Calculated properties

tetragonal YNi4Au8 [No. 139]; r2SCAN; D(EF) 0.53 per eV per atom